Computed values

Crystal, Space group, Case, Functional, Mean phonon thermal conductivity at room temperature calculated with the r2SCAN functional [W/m·K], "κ_lat along the lowest-conductivity axis (T = 300 K, BTE, r²SCAN) [W/m·K]", "κL,max/κL,min at room temperature (r2SCAN, BTE)", "Mean ratio of phonon line width to phonon frequency at room temperature (DFT-BTE, r2SCAN) [%]", "off-diagonal fraction κOD/κL at room temperature (BTE, r2SCAN) [%]"
CuHg2GaS4, I-42m, temperature: 300, Boltzmann equation in r2SCAN, 1.09, 0.66, 1.98, 5.10, 13.00